{"formula": "trigonal TlNiAlF6", "sg": "P312", "xc": "r2SCAN+U", "nearest-neighbour bond length d(Al–F) [angstrom]": 1.82, "nearest-neighbour bond length d(Ni–F) [angstrom]": 2.01, "nearest-neighbour bond length d(Tl–F) [angstrom]": 2.79}
{"formula": "orthorhombic Hf4Nb4MgIn", "sg": "Cmmm", "xc": "PET-OMat-S (machine-learned potential)", "bulk modulus B0 [GPa]": 103}
{"formula": "trigonal Nb3PoBr7", "sg": "P3m1", "xc": "r2SCAN+rVV10", "energy above the convex hull [meV atom⁻¹]": 11, "E_coh [eV atom⁻¹]": 4.04, "mass density [g/cc]": 5.65, "ΔEf with SOC [eV atom⁻¹]": -1.006}
{"formula": "tetragonal CuGaO2", "sg": "I-42d", "measured": "CuGaO2 (R-3m): density 6.034 g/cm³ (X-ray)", "xc": "r²SCAN", "mass density [g/cc]": 5.806, "average nearest-neighbor distance ⟨dNN⟩ [angstrom]": 1.922, "lattice parameter a [angstrom]": 4.655, "length of lattice vector c [angstrom]": 8.727, "smallest separation between any copper atom and another atom [angstrom]": 2.100}
{"formula": "(010)-oriented triclinic Na4SnO4 surface", "sg": "P-1", "case": "O-terminated, with O and 2 Na beneath, from the bulk band edges", "xc": "r²SCAN", "E_vac − E_VBM [eV]": 6.6}
{"formula": "monoclinic C10H8I2N2Zn", "sg": "C2/c", "xc": "r2SCAN+rVV10", "C 2p electron count per atom (filled states)": 2.8, "C 2p-band center vs. VBM (occupied states) [eV]": -5.28, "I 5p electron count per atom (filled states)": 5.6, "I 5p-band center vs. VBM (occupied states) [eV]": -0.61}
{"formula": "tetragonal AgBr", "sg": "P42/mnm", "measured": "AgBr (rock salt, Fm-3m): static permittivity 12.2", "xc": "BLYP", "remark": "doubtful", "static dielectric constant κ": 8}
{"formula": "monoclinic MnNiP", "sg": "P21/m", "xc": "r²SCAN", "3d-projected local density of states at the Fermi level per eV per manganese atom": 0.43, "3d-projected local density of states at the Fermi level per eV per nickel atom": 0.36, "3p-projected local density of states at the Fermi level per eV per phosphorus atom": 0.21}
{"formula": "(111)-oriented cubic Ba3P2 surface", "sg": "Ia-3", "case": "terminated by 3 Ba, with 3 Ba and 3 Ba beneath, from the bulk band edges", "xc": "HSE", "E_vac − E_VBM [eV]": 2.7}
{"formula": "rhombohedral TlGdS2", "sg": "R-3m", "xc": "r2SCAN+rVV10", "maximum spin moment within an atomic sphere [μ_B]": 6.97}
{"formula": "monoclinic MnAsO4", "sg": "Cc", "xc": "r2SCAN+U", "effective density of states at the valence band edge at room temperature [cm⁻³]": 1.1e+20, "separation of the two highest valence bands in the VBM spin channel [eV]": 0.29, "separation of the valence-band edges of the two spin channels [eV]": 1.10}
{"formula": "NiPtZn", "sg": "Cm", "xc": "r²SCAN", "spin contribution to the total magnetic moment with SOC [μB per formula unit]": 0.62}